{"compound": "MgTiIr2", "space_group": "No. 225", "method": "r2SCAN shifted to the HSE06 gap", "optical absorption coefficient for vertical transitions at a wavelength of 589 nm [per μm]": 93, "ideal solar conversion efficiency of a 0.5 micron thick PV cell without phonon-assisted absorption [%]": 14.0}
{"compound": "ordered W0.25Mo0.75Se2", "space_group": "No. 187", "system": "(0001) plane strained biaxially by -1%", "method": "HSE06+D3", "conduction-band effective mass [m₀]": 0.48}
{"compound": "FeNb2TeS5", "space_group": "No. 8", "method": "DFT-r2SCAN", "remark": "doubtful", "spin polarization ratio near the Fermi energy [%]": -29.36}
{"compound": "Pb(100)/monolayer SnS", "method": "r2SCAN+rVV10", "unrelaxed interfacial cleavage energy [J/m2]": 0.438, "sheet-to-surface distance [angstrom]": 3.187, "work function Φ of the contact [eV]": 3.945, "ΔE_vac on adding the sheet [eV]": 0.009}
{"compound": "AuB2", "space_group": "P6/mmm", "method": "TM", "density of states within about 0.4 eV of the Fermi energy [states/eV per atom]": 0.328}
{"compound": "C10H10AuN2O2S8", "space_group": "P21/c", "method": "r2SCAN+rVV10", "real part of the relative permittivity at 633 nm": 6.5, "imaginary relative permittivity (2nk) at 633 nm": 3.7}
{"compound": "BaS3", "space_group": "P-421m", "method": "r2SCAN+rVV10", "C11 [GPa]": 69.4, "C12 [GPa]": 37.8, "C13 [GPa]": 24.2, "C33 [GPa]": 68.7, "C44 [GPa]": 28.5, "C66 [GPa]": 40.1}
{"compound": "ilmenite sodium metaantimonate", "space_group": "No. 148", "system": "T/K = 600", "method": "DFT-r2SCAN", "median free path ℓ of the phonons that carry heat [nm]": 17, "thermal-conductivity-weighted median phonon group velocity [km s⁻¹]": 3.3, "median τ of heat-carrying phonons [ps]": 5.0}